Calculated properties

At the r2SCAN meta-GGA level, tetragonal ordered CsAlGe0.5Si0.5 [#99] shows an Al 3p partial density of states at the Fermi level per eV per Al atom of 0.052, a Ge 4s partial density of states at the Fermi level per eV per Ge atom of 0.004, a Ge 4p partial density of states at the Fermi level per eV per Ge atom of 0.36 and a Si 3p partial density of states at the Fermi level per eV per Si atom of 0.33. According to r2SCAN+U+rVV10, MnAu2Br6 [C2/c] has a Mn 3d partial density of states at the Fermi level per eV per Mn atom of 0.24, an Au 5d partial density of states at the Fermi level per eV per Au atom of 0.63 and a Br 4p partial density of states at the Fermi level per eV per Br atom of 0.48. According to r2SCAN meta-GGA, tetragonal PdCu4Zn15 [#123] has a Pd 4d partial density of states at the Fermi level per eV per Pd atom of 0.11, a Cu 3d partial density of states at the Fermi level per eV per Cu atom of 0.046 and a Zn 3d partial density of states at the Fermi level per eV per Zn atom of 0.005. According to r2SCAN meta-GGA, monoclinic Cr2Pd4Au3 [#12] has a Cr 3d partial density of states at the Fermi level per eV per Cr atom of 1.00, a Pd 4d partial density of states at the Fermi level per eV per Pd atom of 0.38 and an Au 5d partial density of states at the Fermi level per eV per Au atom of 0.12. According to r2SCAN meta-GGA, Ba2Pt4AuIn3 [P-4m2] has a Ba 5d partial density of states at the Fermi level per eV per Ba atom of 0.40, a Pt 5d partial density of states at the Fermi level per eV per Pt atom of 0.25, an Au 5d partial density of states at the Fermi level per eV per Au atom of 0.095, an In 5s partial density of states at the Fermi level per eV per In atom of 0.095 and an In 5p partial density of states at the Fermi level per eV per In atom of 0.56. At the r2SCAN meta-GGA level, cubic LuIn3 [#221] shows a Lu 5d partial density of states at the Fermi level per eV per Lu atom of 0.58, a Lu 4f partial density of states at the Fermi level per eV per Lu atom of 0.003, an In 5s partial density of states at the Fermi level per eV per In atom of 0.14 and an In 5p partial density of states at the Fermi level per eV per In atom of 0.27. According to r2SCAN+U, tetragonal Sr2GdCu2RuO8 [#127] has a Sr 4d partial density of states at the Fermi level per eV per Sr atom of 0.002, a Gd 5d partial density of states at the Fermi level per eV per Gd atom of 0.003, a Gd 4f partial density of states at the Fermi level per eV per Gd atom of 0.006, a Cu 3d partial density of states at the Fermi level per eV per Cu atom of 0.077, a Ru 4d partial density of states at the Fermi level per eV per Ru atom of 0.11 and an O 2p partial density of states at the Fermi level per eV per O atom of 0.059. At the r2SCAN meta-GGA level, Heusler LiNi2Ge [Fm-3m] shows a Ni 3d partial density of states at the Fermi level per eV per Ni atom of 0.82, a Ge 4s partial density of states at the Fermi level per eV per Ge atom of 0.049 and a Ge 4p partial density of states at the Fermi level per eV per Ge atom of 0.45. At the r2SCAN meta-GGA level, Pd9Au2Zn [P4/mmm] shows a Pd 4d partial density of states at the Fermi level per eV per Pd atom of 1.26, an Au 5d partial density of states at the Fermi level per eV per Au atom of 0.18 and a Zn 3d partial density of states at the Fermi level per eV per Zn atom of 0.010. According to r2SCAN meta-GGA, cubic NaCeIrH6 [#216] has a Ce 5d partial density of states at the Fermi level per eV per Ce atom of 0.45, a Ce 4f partial density of states at the Fermi level per eV per Ce atom of 2.25, an Ir 5d partial density of states at the Fermi level per eV per Ir atom of 0.31 and a H 1s partial density of states at the Fermi level per eV per H atom of 0.030. At the r2SCAN meta-GGA level, monoclinic Y2Ga2Al [#12] shows an Y 4d partial density of states at the Fermi level per eV per Y atom of 0.76, a Ga 4s partial density of states at the Fermi level per eV per Ga atom of 0.035, a Ga 4p partial density of states at the Fermi level per eV per Ga atom of 0.22 and an Al 3p partial density of states at the Fermi level per eV per Al atom of 0.20. At the r2SCAN meta-GGA level, orthorhombic CaAuGe [#44] shows a Ca 3d partial density of states at the Fermi level per eV per Ca atom of 0.30, an Au 5d partial density of states at the Fermi level per eV per Au atom of 0.038, a Ge 4s partial density of states at the Fermi level per eV per Ge atom of 0.019 and a Ge 4p partial density of states at the Fermi level per eV per Ge atom of 0.15.